First-principles data

rock salt yttrium phosphide by r²SCAN+rVV10 -> net moment 0.00 μB/formula unit
BaP₆Zr₅ (P-3m1) by r²SCAN -> total magnetization 0.00 μB per formula unit